{"compound": "Rb4SnGe3Sb2Bi2", "space_group": "Cm, no. 8", "method": "DFT (r2SCAN)", "conventional cell volume [Å³]": 875.9, "number of atoms in the cell": 24, "volume per atom [Å³]": 36.50}
{"compound": "Sn2SeTe", "space_group": "R-3m, no. 166", "method": "DFT (PBEsol)", "conventional cell volume (hexagonal axes) [Å³]": 343.4, "number of formula units Z": 3}
{"compound": "MnBO3", "space_group": "R-3c, no. 167", "method": "PET-OMat-S (machine-learned potential)", "conventional cell volume (hexagonal axes, 30 atoms) [Å³]": 281.7, "volume per atom [Å³]": 9.390}
{"compound": "Na3SeO4H", "space_group": "P-43m", "method": "DFT (LDA)", "conventional cell volume (Z = 1) [Å³]": 121.2}
{"compound": "Ge3C", "space_group": "R3m, no. 160", "method": "GFN1-xTB (tight binding)", "conventional cell volume (hexagonal axes, Z = 3) [Å³]": 223.3, "volume per atom [Å³]": 18.61}
{"compound": "B2 LaAg", "method": "DFT (PBE)", "conventional cell volume [Å³]": 56.24, "number of formula units Z": 1}
{"compound": "FeNiP", "space_group": "P-62m, no. 189", "method": "MACE-MPA-0 (machine-learned potential)", "conventional cell volume (9 atoms) [Å³]": 98.48}
{"compound": "Mg5Te4S", "space_group": "I-4", "method": "r2SCAN+rVV10", "conventional cell volume [Å³]": 617.2, "number of formula units Z": 2}
{"compound": "SnSi4Ge5", "space_group": "Imm2", "method": "PET-OMAD-S (machine-learned potential)", "conventional cell volume [Å³]": 449.3, "number of atoms in the cell": 20}
{"compound": "SrLaAg2Ge2", "space_group": "P-3m1, no. 164", "method": "hybrid DFT (HSE06)", "remark": "doubtful: it relaxed to a cell whose proportions differ from the given one's by over 8%", "conventional cell volume [Å³]": 149.2, "number of formula units Z": 1}
{"compound": "MgHf2Au3", "space_group": "P4/mmm, no. 123", "method": "mBEEF", "conventional cell volume (6 atoms) [Å³]": 108.6, "volume per atom [Å³]": 18.09}
{"compound": "TaNbP2", "space_group": "Imm2, no. 44", "method": "DFT (PBE)", "conventional cell volume [Å³]": 127.6, "number of atoms in the cell": 8}
{"compound": "Tl2MnSnTe4", "space_group": "I-42m, no. 121", "method": "DFT (PBEsol)", "conventional cell volume [Å³]": 482.0, "number of formula units Z": 2}
{"compound": "Mg2AuGaS4", "space_group": "I-42m", "method": "PBE0", "conventional cell volume (16 atoms) [Å³]": 349.8}
{"compound": "SiTeS", "space_group": "C2/m, no. 12", "method": "r2SCAN+rVV10", "conventional cell volume [Å³]": 358.7, "number of atoms in the cell": 12, "volume per atom [Å³]": 29.89}
{"compound": "BaCaF2Cl2", "space_group": "R-3m", "method": "PET-OMAD-S (machine-learned potential)", "conventional cell volume (hexagonal axes) [Å³]": 418.4, "number of formula units Z": 3}
{"compound": "ZnCd2C3N6", "space_group": "C2/m, no. 12", "method": "DFT (r2SCAN)", "conventional cell volume (24 atoms) [Å³]": 294.8, "volume per atom [Å³]": 12.28}
{"compound": "Ni3AuZn2", "space_group": "P4/mmm, no. 123", "method": "PET-OMat-S (machine-learned potential)", "conventional cell volume [Å³]": 76.63, "number of formula units Z": 1}
{"compound": "Sc2RuCo", "space_group": "Fm-3m, no. 225", "method": "DFT (PBEsol)", "conventional cell volume [Å³]": 243.4, "number of formula units Z": 4, "volume per atom [Å³]": 15.21}
{"compound": "HgBe4Te5", "space_group": "I-4m2, no. 119", "method": "r2SCAN+rVV10", "conventional cell volume [Å³]": 494.8, "number of atoms in the cell": 20}
{"compound": "alpha-MoCl3", "space_group": "C2/m", "method": "rVV10", "conventional cell volume [Å³]": 363.5, "number of formula units Z": 4}
{"compound": "Ca4S3", "space_group": "R-3m, no. 166", "method": "hybrid DFT (HSE06)", "conventional cell volume (hexagonal axes, Z = 3) [Å³]": 547.7}
{"compound": "C3Si7", "space_group": "Cm, no. 8", "method": "MEAM (force field)", "conventional cell volume (20 atoms) [Å³]": 283.2, "volume per atom [Å³]": 14.16}
{"compound": "Mg2ZnHgSSe3", "space_group": "Pm, no. 6", "method": "DFT (PBEsol)", "conventional cell volume (8 atoms) [Å³]": 199.5}
{"compound": "β-GaAlO3", "space_group": "C2/m, no. 12", "method": "SevenNet-l3i5 (machine-learned potential)", "conventional cell volume [Å³]": 203.6, "number of atoms in the cell": 20, "volume per atom [Å³]": 10.18}
{"compound": "MoW2O9", "space_group": "Cmmm, no. 65", "method": "r2SCAN+rVV10", "conventional cell volume (24 atoms) [Å³]": 356.3, "volume per atom [Å³]": 14.84}
{"compound": "ZnSnS2", "space_group": "Pmc21, no. 26", "method": "rev-vdW-DF2", "conventional cell volume (Z = 2) [Å³]": 206.4}
{"compound": "monoclinic NaOH", "space_group": "P21/m", "method": "AM05", "conventional cell volume (Z = 2) [Å³]": 65.30, "volume per atom [Å³]": 10.88}
{"compound": "TiNb3Ir4", "space_group": "P4/mmm, no. 123", "method": "DFT (r2SCAN)", "conventional cell volume [Å³]": 124.9, "number of atoms in the cell": 8}
{"compound": "Dy2O2Te", "space_group": "I4/mmm", "method": "DFT (PBE)", "conventional cell volume [Å³]": 198.1, "number of atoms in the cell": 10, "volume per atom [Å³]": 19.81}
{"compound": "MgHfCoGa", "space_group": "F-43m", "method": "hybrid DFT (HSE06)", "remark": "doubtful: a missing or small moment may come from starting with too little spin, or none", "conventional cell volume [Å³]": 250.9, "number of atoms in the cell": 16}
{"compound": "Cu2B2SeS3", "space_group": "C2", "method": "r2SCAN+rVV10", "conventional cell volume [Å³]": 233.3, "number of atoms in the cell": 16, "volume per atom [Å³]": 14.58}